Calculated properties

1. Sn2FeNi9 (Immm): PET-OMat-S (machine-learned potential) cell volume V (24 atoms) 295.2 Å³
2. PtSr2PI (R3m): r2SCAN+rVV10 cell volume (hexagonal axes, 15 atoms) 418.2 Å³, volume per atom 27.88 Å³
3. TiSnS3Se (P3m1): PET-OMat-S+D3(BJ) (machine-learned potential) unit-cell volume (6 atoms) 127.1 Å³, volume per atom 21.19 Å³
4. Sn3Ce (Pm-3m): HSE06 unit cell volume 106.9 Å³, number of formula units Z 1
5. LaB2C2 (P4/mbm): GGA-PBEsol volume of the conventional unit cell (10 atoms) 113.3 Å³
6. InTi3O (Cmmm): GGA-PBEsol cell volume 296.6 Å³, number of formula units Z 4
7. AlIrRuHf (F-43m): PET-OMAD-S (machine-learned potential) unit-cell volume 240.7 Å³, number of formula units Z 4, volume per atom 15.05 Å³
8. NaY2AgSe4 (P2/m): r2SCAN0 unit cell volume (Z = 1) 197.1 Å³
9. Al2VTi (P4/mmm): GGA-PBEsol unit cell volume (4 atoms) 59.17 Å³
10. GaBiSeO6 (P312): r²SCAN cell volume V 108.6 Å³, number of atoms in the cell 9
11. ZnMgO2 (I4_1/amd): r²SCAN unit cell volume 152.2 Å³, number of formula units Z 4
12. zirconium orthogermanate (ZrGeO4) (Cmmm): SCAN volume of the conventional unit cell (12 atoms) 133.8 Å³, volume per atom 11.15 Å³